Simulation summary

Crystal, Space group, Case, Method, Remark, Result
WNbTa2, "Fm-3m, cubic", -, DFT (r2SCAN), -, states at Fermi level with spin-orbit coupling 1.05 per eV per atom; cohesive energy with spin-orbit coupling 7.29 eV/atom
Cu2YLaSi2, -, "(11-20) surface slab, about 8 Å thick (on the ordered crystal's own axes), with Ag for the outermost Cu", DFT (PBEsol), -, density of states within about 0.2 eV of the Fermi level 0.428 states/eV per atom
In2S3, "C2/m, monoclinic", -, DFT (r2SCAN), -, nearest neighbours (In–S) 2.44 Å
NiLaGe2, "Cmcm, orthorhombic", -, DFT (r2SCAN), -, "resistivity at 300 K of a square wire 8 nm wide in r2SCAN, with any correction for spin-orbit coupling 34.9 μΩ cm; Drude lifetime of the electrons at 300 K in r2SCAN, with any correction for spin-orbit coupling 10.5 fs; phonon-limited resistivity at 77 K by Ziman's formula in r2SCAN, with any correction for spin-orbit coupling 4.28 μΩ cm; plasma energy in r2SCAN, with any correction for spin-orbit coupling 4.28 eV; rise of the phonon-limited resistivity with temperature at 300 K in r2SCAN, with any correction for spin-orbit coupling 0.356 % per K; ratio of the highest to the lowest resistivity by direction in r2SCAN, with any correction for spin-orbit coupling 2.08"
Ca3ZnAl3Sn2, P-62m, -, DFT (r2SCAN), -, calculated band gap 0.00 eV
Mo2As2P, "Cm, monoclinic", -, HSE12, -, calculated band gap 0.00 eV
Nb3Mn7FeIn, P3m1, -, DFT (r2SCAN), -, largest spin moment within a sphere 3.00 μB
MgI2O6, "P21, monoclinic", -, DFT (r2SCAN), -, strongest Raman line 800 cm-1; strongest Raman line percent of area 13; strongest Raman line efficiency 270 ×10⁻⁹ per cm per sr; total Raman efficiency 2100 ×10⁻⁹ per cm per sr; mean electronic permittivity 3.45
a-Sn13Se87, -, -, r2SCAN+rVV10, a learned potential made the glass, mean Born charge (Se) -0.43 e; mean Born charge (Sn) 2.86 e
ScTi5Zn6, C2/m, -, DFT (r2SCAN), -, states at the Fermi level 0.32 per eV per atom
Ag3AsF12, "P-1, triclinic", -, hybrid DFT (HSE06), -, calculated least direct gap 1.68 eV
LaPuO5, C2/c, -, DFT (r2SCAN), -, hole mass (normal to the bc plane) 1.4 m_e; hole mass (along c) 3.9 m_e; hole mass (along b) 7.0 m_e
CoCa5O6, "C2/m, monoclinic", -, hybrid DFT (HSE06), -, sizes of the largest moments within atomic spheres (Co) 2.69 μB
AlGaNAs, "Cm, monoclinic", -, DFT-LDA, -, density of states within about 0.4 eV of the Fermi level 0.074 states/eV per atom
SrCuScSe3, P21/m, holes, r2SCAN with spin–orbit coupling, "The undoped crystal's own electrons and holes change the coefficient by 10 μV/K or more up to 10¹⁸ per cm³ at 600 K and up to 10¹⁹ at 900 K, and the second set's often at heavier doping and lower temperature too. Those values, of which some even have their sign reversed, hang on the gap, and on giving electrons and holes the same relaxation time. r2SCAN usually makes a gap too narrow. HSE06 gives these bands a gap of 1.27 eV", Seebeck coefficient at 900 K (doping 1e+18 per cm³) -69 μV/K; Seebeck coefficient at 900 K (doping 1e+19 per cm³) 278 μV/K; Seebeck coefficient at 900 K (doping 1e+20 per cm³) 276 μV/K; Seebeck coefficient at 900 K (doping 1e+21 per cm³) 87 μV/K
ZnSnBaSb2, "Cmc21, orthorhombic", at 3 GPa, DFT (r2SCAN), -, lowest optical phonon at the zone centre (negative if imaginary) 45.97 cm⁻¹
SnRb2Cl2F2, "Pnma, orthorhombic", -, DFT (r2SCAN), -, electronic permittivity by r2SCAN 2.64
Sn2La2O7 pyrochlore, -, "Na-for-Sn substitution (NaSn), 1 in 8", SevenNet-l3i5 (machine-learned potential), -, substitution energy 6.11 eV
Sc5SbS4, Immm, "(001) surface, ending in half a plane of ScSb over S", DFT (r2SCAN), -, work function 4.13 eV
RbVP2S7, C2, -, r2SCAN+rVV10, -, magnetic moment 0.00 μB/atom
Ti7LiCs3O16, "P1, triclinic", "Ba-for-Cs substitution (BaCs), site 1a at 0.69 0.32 1.02", r2SCAN with HSE06 band edges, further charges may be stable, emission width at 300 K (hole capture at charge 0) 0.66 eV
AlNiPt2, "Cmmm, orthorhombic", -, DFT (r2SCAN), -, magnetic moment 0.21 μB/atom
Ag2BrClF, "C2/m, monoclinic", -, r2SCAN+rVV10, -, site moments (Br) 0.20 μB; site moments (Cl) 0.17 μB; site moments (F) 0.09 μB
Rh9Co2Cr, "P4/mmm, tetragonal", -, DFT (r2SCAN), -, mean Bader charge (Cr) 1.03 e; mean Bader charge (Co) 0.50 e; mean Bader charge (Rh) -0.23 e
Mn3Pd, P63/mmc, -, "r2SCAN, by a search for non-collinear orders", -, net moment with spins free to turn 0.00 μB per formula unit
ZnLiFrS2, "I-4m2, tetragonal", -, DFT (r2SCAN), -, field gradient Vzz (Zn) 2.81 ×10²¹ V/m²; field gradient's asymmetry (Zn) 0.00; quadrupole coupling size (Zn) 8.28 MHz; highest NQR line (Zn) 2.48 MHz; field gradient Vzz (S) 7.69 ×10²¹ V/m²; field gradient's asymmetry (S) 0.80
monoclinic Ga2O3, -, interstitial Li (Li_i), r2SCAN with HSE06 band edges, -, transition level below conduction band (+1/0) 0.03 eV
ScGdLi2F8, "I-4, tetragonal", -, r2SCAN shifted to the HSE06 gap, -, refractive index at 589 nm (across c) 1.51; refractive index at 589 nm (along c) 1.52
AlMgYCa, "F-43m, cubic", -, DFT (r2SCAN), -, permittivity at 633 nm (ε1) -3.1; permittivity at 633 nm (ε2) 21
BaGe2P2, "P42mc, tetragonal", "vacancy on the Ba sublattice (VBa), site 2a at 0 0 0, in the growth that favours it most", r2SCAN with HSE06 band edges, -, formation energy with Fermi level in mid gap 0.75 eV
YPtSb (110)/La2TiO5 (100) heterostructure, -, -, r2SCAN+rVV10 with HSE06 band edges, -, valence offset (film less substrate) 4.01 eV; conduction offset (film less substrate) -0.446 eV
alpha-ZnP2O6, C2/c, electrons, r2SCAN with spin–orbit coupling, -, Seebeck coefficient at 600 K (doping 1e+18 per cm³) -487 μV/K; Seebeck coefficient at 600 K (doping 1e+19 per cm³) -292 μV/K; Seebeck coefficient at 600 K (doping 1e+20 per cm³) -119 μV/K